Simulation summary

Calculations on Rb3AcO3 in Imma with r²SCAN+rVV10 yield an actinium electric field gradient (V_zz) of 73.3 ×10²¹ V/m² and an actinium electric field gradient (EFG) asymmetry parameter of 0.59. With r²SCAN+rVV10, we obtain for monoclinic La₄AsTeSe₂ in #10 an arsenic electric field gradient (V_zz) of -0.71 ×10²¹ V/m², an arsenic electric field gradient (EFG) asymmetry parameter of 0.87, a magnitude of the As quadrupole coupling constant of 5.35 MHz, a highest NQR transition frequency for As of 3.00 MHz, a tellurium electric field gradient (V_zz) of 1.50 ×10²¹ V/m² and a tellurium electric field gradient (EFG) asymmetry parameter of 0.73. Calculations on rhombohedral Cs₄YbSn₃Se₉ in #146 with r²SCAN+rVV10 yield a tin electric field gradient (V_zz) of 9.19 ×10²¹ V/m² and a tin electric field gradient (EFG) asymmetry parameter of 0.88. Calculations on rhombohedral CoZrF₆ in #166 with r²SCAN+U yield a cobalt electric field gradient (V_zz) of 9.18 ×10²¹ V/m², a cobalt electric field gradient (EFG) asymmetry parameter of 0.00, a magnitude of the Co quadrupole coupling constant of 93.2 MHz, a highest NQR transition frequency for Co of 20.0 MHz, a zirconium electric field gradient (V_zz) of 0.157 ×10²¹ V/m² and a zirconium electric field gradient (EFG) asymmetry parameter of 0.06.